DFT results

We ran DFT-r2SCAN on Zn$_3$AsP (space group P2$_1$/m, no. 11) and found that its hydrostatic pressure coefficient of the energy gap is -161 meV/GPa, its calculated volumetric deformation potential of the energy gap is 5.33 eV and its bulk modulus of elasticity is 33.2 GPa.